DFT results

formula, symmetry, theory, result
NaLiZr4O8, "F-43m, No. 216", GGA-PBE, conventional cell volume 773.1 Å³; number of formula units Z 4
Cd4HgO5, "C2/m, No. 12", MACE-MPA-0 (machine-learned potential), conventional cell volume (20 atoms) 278.6 Å³; volume per atom 13.93 Å³